Computed values

Al6MoO12 in R-3 by PBEsol → cell volume V (hexagonal axes, Z = 3) 516.2 Å³, volume per atom 9.057 Å³
GaOF in P4₁2₁2 by r2SCAN+D4 → conventional cell volume 130.9 Å³, number of formula units Z 4, volume per atom 10.91 Å³
GeSi3 in C2/m by PET-MAD-S 1.6 (machine-learned potential) → unit cell volume 332.1 Å³, number of formula units Z 4
Y₃MgAl in Cmcm by r2SCAN → volume of the unit cell (20 atoms) 539.4 Å³, volume per atom 26.97 Å³